Compound & Space group & measured & Functional & Result \\
\hline
Ba3Al2Si2 & Immm, orthorhombic & - & r2SCAN & G 23.0 GPa; elastic modulus (E) 57.3 GPa; lateral contraction ratio ν 0.24; volumetric mass density 3.91 g/cm^3; bulk modulus B 37.0 GPa; universal elastic anisotropy index 0.78 \\
TiNiAs & Pnma & - & r2SCAN & G 72.1 GPa; elastic modulus (E) 190 GPa; lateral contraction ratio ν 0.32; volumetric mass density 7.38 g/cm^3; bulk modulus B 177 GPa; universal elastic anisotropy index 0.19 \\
ordered TiRhSb0.5As0.5 & Pm, monoclinic & - & r2SCAN & G 61.1 GPa; elastic modulus (E) 163 GPa; lateral contraction ratio ν 0.33; volumetric mass density 7.72 g/cm^3; bulk modulus B 161 GPa; universal elastic anisotropy index 0.16 \\
Ni13Ir3 & Amm2, orthorhombic & - & r2SCAN & G 109 GPa; elastic modulus (E) 282 GPa; lateral contraction ratio ν 0.30; volumetric mass density 12.2 g/cm^3; bulk modulus B 234 GPa; universal elastic anisotropy index 0.77 \\
Na2FeIrO6 & Cm & - & r2SCAN+U & G 63.9 GPa; elastic modulus (E) 166 GPa; lateral contraction ratio ν 0.30; volumetric mass density 5.92 g/cm^3; bulk modulus B 135 GPa; universal elastic anisotropy index 0.42 \\
Y2PdSi & Amm2, orthorhombic & - & r2SCAN & G 39.3 GPa; elastic modulus (E) 102 GPa; lateral contraction ratio ν 0.30; volumetric mass density 5.75 g/cm^3; bulk modulus B 86.5 GPa; universal elastic anisotropy index 0.59 \\
BaMg2S3 & Immm, orthorhombic & - & r2SCAN+rVV10 & G 34 GPa; elastic modulus (E) 86 GPa \\
GeO2 & Ama2, orthorhombic & GeO2 (amorphous): Poisson's ratio 0.192, bulk modulus 23.9 GPa; GeO2 (amorphous, vitreous): Young's modulus 43.3 GPa (298 K); GeO2 (phase not stated): density 4.228 g/cm³ (298 K); GeO2 (rutile structure, P42/mnm): shear modulus 150.8 GPa (298 K, isotropic average) & r2SCAN & G 20.7 GPa; elastic modulus (E) 50.8 GPa; lateral contraction ratio ν 0.22; volumetric mass density 3.56 g/cm^3; bulk modulus B 29.9 GPa; universal elastic anisotropy index 0.33 \\